Compound	Symmetry	Case	Method	Remark	Result
C14H14N4O6	P-1	-	PET-OMat-S+D3(BJ) (machine-learned potential)	without LO-TO splitting	highest zone-center phonon frequency 3368 cm⁻¹
film of Rh2Si on cadmium telluride (001)	-	-	r2SCAN with HSE06 band edges	this method failed a lab check: a barrier's change between two contacts on one III–V crystal; this method failed a lab check: a barrier's change between two nitrides or other such compounds on Si or Ge	electron barrier 0.75 eV; hole barrier 0.49 eV
BeNbOsGa	F-43m	-	r²SCAN	-	formation energy -0.22 eV per atom
Zr6AlO	R-3	-	r²SCAN	-	mean Bader charge (Zr) 0.44 e; mean Bader charge (Al) -1.13 e; mean Bader charge (O) -1.54 e
LaCuSnSe3	P21/m	-	r2SCAN+rVV10	-	energy above hull 76 meV/atom; cohesive energy 4.45 eV/atom; density 5.96 g/cm³; formation energy with spin-orbit coupling -1.128 eV/atom
C14 Be2Mo	-	-	PBEsol	-	density of states within about 0.4 eV of the Fermi level 0.302 states/eV per atom
Sc2S3	C2/m	-	r2SCAN+rVV10	-	net magnetic moment 0.00 μB per atom
CdZnSe2	P3m1	V_{Cd} center, at the chemical potential limit most favorable to the defect	r2SCAN+rVV10 with HSE06 band edges	further charges may be stable	formation energy with Fermi level at valence band top (charge +2) 1.59 eV; formation energy with Fermi level at valence band top (charge 0) 1.92 eV; formation energy with Fermi level at valence band top (charge -1) 2.06 eV; formation energy with Fermi level at valence band top (charge -2) 3.00 eV
LaBiSe3	P21/m	-	r2SCAN+rVV10	-	mean on site force constant (La) 98 N/m; mean on site force constant (Bi) 85 N/m; mean on site force constant (Se) 78 N/m
BaAg2AlS4	I222	-	r²SCAN	-	shear modulus 22.2 GPa; Young's modulus 58.4 GPa; Poisson ratio 0.32; density 4.60 g/cm³; hydrostatic bulk modulus 50.5 GPa; universal anisotropy index 0.35
MgCdSTe	P3m1	uniaxial [0001] strain of +1%, laterally clamped	PBEsol+D3(BJ)	-	lowest optical phonon at the zone centre (negative if imaginary) 37.51 cm⁻¹
Sr2ZnPtO6	R-3	-	r²SCAN	-	formation energy -1.80 eV per atom